Calculated properties

We ran PET-OMat-S (machine-learned potential) on Ga2MnPdRh2Ti2 in P-4m2, No. 115 and found that its shear modulus (Hill average) is 73.78 GPa, its Young's modulus (Hill average) is 194.6 GPa, its elastic constant C11 is 283.6 GPa, its elastic constant C12 is 104.6 GPa, its elastic constant C13 is 151.4 GPa and its elastic constant C33 is 230.5 GPa.

When CoSc6Se2 in P-62m, No. 189 is calculated with SevenNet-0 (machine-learned potential), the shear modulus (Hill average) is 27.78 GPa, the Young's modulus (Hill average) is 75.02 GPa, the elastic constant C11 is 109.5 GPa, the elastic constant C12 is 66.97 GPa, the elastic constant C13 is 63.55 GPa and the elastic constant C33 is 152.0 GPa.

When Ag2AuSr in R3m, No. 160 is calculated with MACE-MPA-0 (machine-learned potential), the shear modulus (Hill average) is 16.10 GPa, the Young's modulus (Hill average) is 42.47 GPa, the elastic constant C11 is 84.90 GPa, the elastic constant C12 is 40.11 GPa, the elastic constant C13 is 18.11 GPa and the elastic constant C33 is 50.09 GPa.

We ran SevenNet-l3i5+D3(BJ) (machine-learned potential) on CsRbHgO2 in I4mm and found that its shear modulus (Hill average) is 9.98 GPa, its Young's modulus (Hill average) is 26.32 GPa, its elastic constant C11 is 29.93 GPa, its elastic constant C12 is 13.77 GPa, its elastic constant C13 is 20.06 GPa and its elastic constant C33 is 71.03 GPa.

We ran DFT-r2SCAN on CaCoCu2O4 in P4/mmm, No. 123 (remark: doubtful) and found that its shear modulus (Hill average) is 37.02 GPa, its Young's modulus (Hill average) is 99.81 GPa, its elastic constant C11 is 369.8 GPa, its elastic constant C12 is 162.6 GPa, its elastic constant C13 is 21.01 GPa and its elastic constant C33 is 99.16 GPa.

When C2In2Mn3V in P3m1, No. 156 is calculated with PET-OMat-S (machine-learned potential), the shear modulus (Hill average) is 80.35 GPa, the Young's modulus (Hill average) is 197.6 GPa, the elastic constant C11 is 239.7 GPa, the elastic constant C12 is 71.46 GPa, the elastic constant C13 is 63.94 GPa and the elastic constant C33 is 219.7 GPa.

When Ni2Ti in Immm, No. 71 is calculated with MEAM (force field) (remark: doubtful: it relaxed to a cell whose proportions differ from the given one's by over 8%), the shear modulus (Hill average) is 58.81 GPa, the Young's modulus (Hill average) is 154.3 GPa and the Poisson's ratio (Hill average) is 0.312.

We ran WC on GeLi2MgTe4 in I-4, No. 82 and found that its shear modulus (Hill average) is 8.43 GPa, its Young's modulus (Hill average) is 22.89 GPa, its elastic constant C11 is 35.19 GPa, its elastic constant C12 is 21.45 GPa and its elastic constant C13 is 23.79 GPa.

We ran PET-OMAD-S (machine-learned potential) on strontium difluoride in Pnma, No. 62 and found that its shear modulus (Hill average) is 24.87 GPa, its Young's modulus (Hill average) is 66.49 GPa, its Poisson's ratio (Hill average) is 0.337, its longitudinal speed of sound in a polycrystal is 4.588 km/s, its transverse speed of sound in a polycrystal is 2.275 km/s and its elastic Debye temperature is 311.9 K. In experiments on SrF2 (Fm-3m), the shear modulus is 34.6 GPa (300 K, Hill average of single-crystal elastic constants) and the Poisson's ratio is 0.29. In experiments on SrF2 (cubic, Fm-3m), the Young's modulus is 90 GPa (polycrystal, 293 K). In experiments on SrF2 (fluorite, Fm-3m), the longitudinal speed of sound is 5.21 km/s (polycrystal), the transverse speed of sound is 2.844 km/s (300 K, Hill average of single-crystal constants, ultrasonic pulse) and the Debye temperature is 382 K (low-temperature limit).

We ran DFT-PBEsol on ordered Zn0.2Hg0.8S0.8Te0.2 in I-4, No. 82 and found that its shear modulus (Hill average) is 17.31 GPa, its Young's modulus (Hill average) is 47.23 GPa, its elastic constant C11 is 76.91 GPa, its elastic constant C12 is 45.04 GPa, its elastic constant C13 is 51.06 GPa and its elastic constant C33 is 71.99 GPa.

When Ca2Se3 in P-1 is calculated with DFT-PBEsol, the shear modulus (Hill average) is 18.80 GPa, the Young's modulus (Hill average) is 49.61 GPa, the Poisson's ratio (Hill average) is 0.320, the longitudinal speed of sound in a polycrystal is 4.151 km/s and the transverse speed of sound in a polycrystal is 2.137 km/s.

We ran PET-MAD-S 1.6 (machine-learned potential) on Ag2Ti in P4/nmm, No. 129 and found that its shear modulus (Hill average) is 44.08 GPa, its Young's modulus (Hill average) is 115.9 GPa, its elastic constant C11 is 166.6 GPa, its elastic constant C12 is 60.27 GPa, its elastic constant C13 is 86.97 GPa and its elastic constant C33 is 137.4 GPa.

When Al2Cu4Ir in R-3m, No. 166 is calculated with SevenNet-0 (machine-learned potential), the shear modulus (Hill average) is 30.93 GPa, the Young's modulus (Hill average) is 84.22 GPa, the elastic constant C11 is 139.2 GPa, the elastic constant C12 is 79.23 GPa, the elastic constant C13 is 68.74 GPa and the elastic constant C33 is 211.7 GPa.

We ran DFT-PBEsol on Al2B3N4As in Imm2 and found that its shear modulus (Hill average) is 159.5 GPa, its Young's modulus (Hill average) is 386.9 GPa, its Poisson's ratio (Hill average) is 0.213, its Vickers hardness (empirical estimate) is 24.08 GPa, its longitudinal speed of sound in a polycrystal is 10.47 km/s and its transverse speed of sound in a polycrystal is 6.326 km/s.

We ran DFT-PBEsol on Mn2O8WZr in Cmmm, No. 65 (remark: not the ground state) and found that its shear modulus (Hill average) is 73.66 GPa, its Young's modulus (Hill average) is 189.6 GPa, its largest spin moment on one atom is 3.304 μB, its Poisson's ratio (Hill average) is 0.287, its longitudinal speed of sound in a polycrystal is 6.268 km/s and its transverse speed of sound in a polycrystal is 3.426 km/s.

When Ca4ZnSe5 in I-4m2 is calculated with SevenNet-l3i5 (machine-learned potential), the shear modulus (Hill average) is 7.84 GPa, the Young's modulus (Hill average) is 22.00 GPa, the elastic constant C11 is 49.25 GPa, the elastic constant C12 is 25.94 GPa, the elastic constant C13 is 35.48 GPa and the elastic constant C33 is 46.13 GPa.

We ran SevenNet-l3i5 (machine-learned potential) on AgCo7 in P-6m2, No. 187 and found that its shear modulus (Hill average) is 44.42 GPa, its Young's modulus (Hill average) is 123.2 GPa, its elastic constant C11 is 235.5 GPa, its elastic constant C12 is 179.7 GPa, its elastic constant C13 is 119.1 GPa and its elastic constant C33 is 334.1 GPa.

We ran PET-MAD-S 1.6 (machine-learned potential) on CsRbMg2Sb2 in P4mm and found that its shear modulus (Hill average) is 13.42 GPa, its Young's modulus (Hill average) is 32.93 GPa, its elastic constant C11 is 47.66 GPa, its elastic constant C12 is 5.48 GPa, its elastic constant C13 is 12.20 GPa and its elastic constant C33 is 28.40 GPa.

When Cs2NaO9Ta3 in P-3m1, No. 164 is calculated with DFT-PBEsol, the shear modulus (Hill average) is 121.7 GPa, the Young's modulus (Hill average) is 302.7 GPa, the elastic constant C11 is 359.4 GPa, the elastic constant C12 is 110.4 GPa and the elastic constant C13 is 125.6 GPa.

We ran MACE-MPA-0 (machine-learned potential) on AlSc12Sn3 in P4/mmm, No. 123 and found that its shear modulus (Hill average) is 36.47 GPa, its Young's modulus (Hill average) is 90.88 GPa, its elastic constant C11 is 92.68 GPa, its elastic constant C12 is 43.35 GPa, its elastic constant C13 is 43.55 GPa and its elastic constant C33 is 90.56 GPa.

We ran SevenNet-0 (machine-learned potential) on B2Ni3Y in P6/mmm, No. 191 (cell parameters taken from YRh3B2) and found that its shear modulus (Hill average) is 49.04 GPa, its Young's modulus (Hill average) is 125.7 GPa, its elastic constant C11 is 170.0 GPa, its elastic constant C12 is 55.78 GPa, its elastic constant C13 is 73.44 GPa and its elastic constant C33 is 123.5 GPa.

When Co4Fe3Ni in P-6m2, No. 187 is calculated with MEAM (force field), the shear modulus (Hill average) is 76.03 GPa, the Young's modulus (Hill average) is 203.3 GPa, the elastic constant C11 is 292.2 GPa, the elastic constant C12 is 159.3 GPa, the elastic constant C13 is 150.0 GPa and the elastic constant C33 is 379.4 GPa.

We ran SevenNet-0 (machine-learned potential) on AsBiO5Pb in P-1, No. 2 and found that its shear modulus (Hill average) is 17.20 GPa, its Young's modulus (Hill average) is 42.06 GPa, its Poisson's ratio (Hill average) is 0.223, its longitudinal speed of sound in a polycrystal is 2.652 km/s, its transverse speed of sound in a polycrystal is 1.584 km/s and its elastic Debye temperature is 201.8 K.

We ran PET-OMat-S (machine-learned potential) on Zr2Ti2Hg in Cmmm and found that its shear modulus (Hill average) is 34.74 GPa, its Young's modulus (Hill average) is 92.33 GPa, its Poisson's ratio (Hill average) is 0.329, its longitudinal speed of sound in a polycrystal is 4.180 km/s, its transverse speed of sound in a polycrystal is 2.111 km/s and its elastic Debye temperature is 257.9 K.

When ordered SrCd0.5Zn0.5OS in P3m1, No. 156 (cell parameters taken from Ba2CdZnO2S2) is calculated with r2SCAN+rVV10, the shear modulus (Hill average) is 23.67 GPa, the Young's modulus (Hill average) is 59.01 GPa, the elastic constant C11 is 77.07 GPa, the elastic constant C12 is 25.40 GPa and the elastic constant C13 is 20.61 GPa.

When Fe2MnPt9 in P4/mmm, No. 123 is calculated with MACE-MPA-0 (machine-learned potential) (remark: not the ground state), the shear modulus (Hill average) is 93.93 GPa, the Young's modulus (Hill average) is 249.3 GPa, the elastic constant C11 is 335.1 GPa, the elastic constant C12 is 193.5 GPa, the elastic constant C13 is 193.6 GPa and the elastic constant C33 is 331.6 GPa.

When MgCdNi4Ga2 in Cmmm is calculated with MACE-MPA-0 (machine-learned potential), the shear modulus (Hill average) is 32.42 GPa, the Young's modulus (Hill average) is 89.58 GPa, the Poisson's ratio (Hill average) is 0.382, the longitudinal speed of sound in a polycrystal is 4.644 km/s, the transverse speed of sound in a polycrystal is 2.032 km/s and the elastic Debye temperature is 286.8 K.

We ran PET-OMAD-S (machine-learned potential) on SrPtSi2Ge in I4mm and found that its shear modulus (Hill average) is 41.77 GPa, its Young's modulus (Hill average) is 109.0 GPa, its elastic constant C11 is 140.4 GPa, its elastic constant C12 is 62.27 GPa, its elastic constant C13 is 70.45 GPa and its elastic constant C33 is 148.2 GPa.

We ran PET-OMat-S (machine-learned potential) on MgMnTeO6 in P312 (remark: not the ground state) and found that its shear modulus (Hill average) is 64.06 GPa, its Young's modulus (Hill average) is 162.4 GPa, its elastic constant C11 is 276.9 GPa, its elastic constant C12 is 101.3 GPa, its elastic constant C13 is 55.28 GPa and its elastic constant C33 is 143.6 GPa.

We ran PET-MAD-S 1.6 (machine-learned potential) on Al2Ga2N3P in R3m, No. 160 and found that its shear modulus (Hill average) is 80.28 GPa, its Young's modulus (Hill average) is 206.4 GPa, its elastic constant C11 is 270.4 GPa, its elastic constant C12 is 104.6 GPa, its elastic constant C13 is 88.17 GPa and its elastic constant C33 is 345.9 GPa.

We ran PET-OMat-S (machine-learned potential) on MoNb3W2 in P2/m, No. 10 and found that its shear modulus (Hill average) is 64.62 GPa, its Young's modulus (Hill average) is 176.7 GPa, its Poisson's ratio (Hill average) is 0.367, its longitudinal speed of sound in a polycrystal is 5.057 km/s, its transverse speed of sound in a polycrystal is 2.316 km/s and its elastic Debye temperature is 301.9 K.

When AgAl6AuTi8 in I4/mmm, No. 139 is calculated with MACE-MPA-0 (machine-learned potential), the shear modulus (Hill average) is 64.18 GPa, the Young's modulus (Hill average) is 165.6 GPa, the elastic constant C11 is 179.6 GPa, the elastic constant C12 is 98.67 GPa, the elastic constant C13 is 110.6 GPa and the elastic constant C33 is 186.1 GPa.